DFT results

Calculations on C12H9Cl4N2O2 in P-1 with r2SCAN+rVV10 yield a unit cell volume of 646.7 Å³ and a number of atoms in the cell of 58. Calculations on PbMg3Se4 in Pm-3m with PET-OMAD-S (machine-learned potential) yield a unit cell volume (Z = 1) of 182.5 Å³ and a volume per atom of 22.82 Å³. With r²SCAN, we obtain for HgCu3 in P63/mmc a conventional cell volume of 110.0 Å³ and a number of formula units Z of 2. With GGA-PBEsol, we obtain for Co3Mn3SO5 in P31m (remark: not the ground state) a volume of the unit cell of 124.8 Å³ and a number of formula units Z of 1. Calculations on CuAlSe2 (copper aluminum diselenide) in R3m with GGA-PBEsol yield a unit cell volume (hexagonal axes, Z = 3) of 259.2 Å³. Calculations on Cu2Yb in Fd-3m with r²SCAN yield a unit-cell volume of 396.0 Å³ and a number of atoms in the cell of 24. With PET-OMAD-S (machine-learned potential), we obtain for La2SSe2 in Immm a cell volume V (10 atoms) of 331.2 Å³ and a volume per atom of 33.12 Å³. With rev-vdW-DF2, we obtain for Tl2Te5 in Cmc21 a volume of the unit cell (28 atoms) of 983.8 Å³ and a volume per atom of 35.14 Å³. Calculations on ordered Hg0.5Zn0.5O in P3m1 with GGA-PBEsol yield a unit cell volume (4 atoms) of 57.02 Å³. Calculations on Nb4O3N in Pm-3n with r²SCAN yield a volume of the unit cell (Z = 6) of 601.4 Å³. Calculations on Al11Ga in Amm2 with GGA-PBEsol yield a unit cell volume of 391.6 Å³, a number of formula units Z of 2 and a volume per atom of 16.32 Å³. With r²SCAN, we obtain for hcp lanthanum a cell volume of 75.84 Å³ and a number of atoms in the cell of 2.